First-principles data

r2SCAN predicts that Ca2InGaO5 (space group Cmc2_1) has an E_above_hull of 13 meV per atom, a cohesive energy per atom of 5.17 eV per atom and a mass per unit volume of 4.94 g cm⁻³. Experiment gives H2SeO4 (P212121) a density of 2.95 g/cm³ (288 K). r2SCAN+rVV10 predicts that H2SeO4 (space group P2_12_12_1) has an E_above_hull of 19 meV per atom, a cohesive energy per atom of 3.46 eV per atom and a mass per unit volume of 3.18 g cm⁻³. r2SCAN+rVV10 gives C13H15N3O2S (space group P-1) an E_above_hull of 198 meV per atom, a cohesive energy per atom of 4.82 eV per atom and a mass per unit volume of 1.46 g cm⁻³. r2SCAN predicts that Rb2LaPuO6 (space group Fm-3m) has an E_above_hull of 0.0 meV per atom, a cohesive energy per atom of 5.26 eV per atom, a mass per unit volume of 6.31 g cm⁻³ and a formation enthalpy with spin-orbit coupling of -2.757 eV per atom. r2SCAN+rVV10 predicts that Tb5C2Br9 (space group P2_1/c) (remark: 4f levels left out) has an E_above_hull of 0.0 meV per atom and a mass per unit volume of 5.65 g cm⁻³. r2SCAN+rVV10 predicts that CsTlIBr (space group R3m) has an E_above_hull of 67 meV per atom, a cohesive energy per atom of 2.84 eV per atom, a mass per unit volume of 5.08 g cm⁻³ and a formation enthalpy with spin-orbit coupling of -1.278 eV per atom. r2SCAN+U+rVV10 gives Cs3KMn2Cl8 (space group P-3m1) an E_above_hull of 66 meV per atom and a mass per unit volume of 2.93 g cm⁻³. r2SCAN gives LaPrNd2O4Se3 (space group Amm2) (remark: 4f levels left out) an E_above_hull of 0.0 meV per atom and a mass per unit volume of 6.41 g cm⁻³. r2SCAN+U+rVV10 gives Tl2MnBr4 (space group P2_1/m) an E_above_hull of 49 meV per atom, a mass per unit volume of 5.64 g cm⁻³ and a formation enthalpy with spin-orbit coupling of -0.999 eV per atom. r2SCAN+rVV10 gives C17H16N4O2 (space group P-1) an E_above_hull of 191 meV per atom, a cohesive energy per atom of 5.08 eV per atom and a mass per unit volume of 1.42 g cm⁻³. r2SCAN+rVV10 gives Bi2GeSe4 (space group R3m) an E_above_hull of 47 meV per atom, a cohesive energy per atom of 3.19 eV per atom, a mass per unit volume of 7.01 g cm⁻³ and a formation enthalpy with spin-orbit coupling of -0.270 eV per atom. r2SCAN+U predicts that TiV(PO4)2 (space group P1) has an E_above_hull of 10 meV per atom and a mass per unit volume of 3.26 g cm⁻³. r2SCAN+rVV10 predicts that NaAlI4 (sodium tetraiodoaluminate) (space group Pnma) has an E_above_hull of 0.0 meV per atom, a cohesive energy per atom of 2.79 eV per atom, a mass per unit volume of 3.90 g cm⁻³ and a formation enthalpy with spin-orbit coupling of -0.993 eV per atom. r2SCAN gives Pr2NpO6 (space group Pnnm) (remark: 4f levels left out) an E_above_hull of 15 meV per atom, a mass per unit volume of 6.22 g cm⁻³ and a net magnetic moment excluding 4f moments of 1 μB per formula unit. r2SCAN+rVV10 gives Cs3Bi3NpSe8 (space group R-3m) an E_above_hull of 0.0 meV per atom, a cohesive energy per atom of 3.51 eV per atom, a mass per unit volume of 5.96 g cm⁻³ and a formation enthalpy with spin-orbit coupling of -1.009 eV per atom. r2SCAN+U predicts that ZnNi3O7 (space group R-3) has an E_above_hull of 118 meV per atom and a mass per unit volume of 5.32 g cm⁻³. r2SCAN+rVV10 predicts that KCeI4 (space group C2/m) has an E_above_hull of 65 meV per atom, a cohesive energy per atom of 3.47 eV per atom, a mass per unit volume of 4.12 g cm⁻³ and a formation enthalpy with spin-orbit coupling of -1.608 eV per atom. r2SCAN predicts that RbK(OH)2 (space group I4/m) has an E_above_hull of 27 meV per atom, a cohesive energy per atom of 3.39 eV per atom and a mass per unit volume of 3.09 g cm⁻³. r2SCAN+rVV10 predicts that Ag2TeSe2S (space group Cmc2_1) has an E_above_hull of 63 meV per atom, a cohesive energy per atom of 2.91 eV per atom, a mass per unit volume of 5.41 g cm⁻³ and a formation enthalpy with spin-orbit coupling of -0.013 eV per atom. r2SCAN+rVV10 gives C16H15ClN2OS (space group P-1) an E_above_hull of 199 meV per atom, a cohesive energy per atom of 4.98 eV per atom and a mass per unit volume of 1.44 g cm⁻³. r2SCAN+rVV10 predicts that LuBiSe3 (space group R3m) has an E_above_hull of 37 meV per atom, a cohesive energy per atom of 4.28 eV per atom, a mass per unit volume of 7.45 g cm⁻³ and a formation enthalpy with spin-orbit coupling of -1.179 eV per atom. r2SCAN predicts that stillwellite-type PrGeBO5 (space group P3_1) (remark: 4f levels left out) has an E_above_hull of 0.0 meV per atom and a mass per unit volume of 5.28 g cm⁻³. r2SCAN gives CsY(SeO3)2 (space group Pa-3) an E_above_hull of 0.0 meV per atom, a cohesive energy per atom of 4.62 eV per atom and a mass per unit volume of 4.55 g cm⁻³. r2SCAN gives Th3MoN6 (space group Cmc2_1) an E_above_hull of 0.0 meV per atom, a cohesive energy per atom of 6.85 eV per atom, a mass per unit volume of 9.04 g cm⁻³ and a formation enthalpy with spin-orbit coupling of -1.628 eV per atom.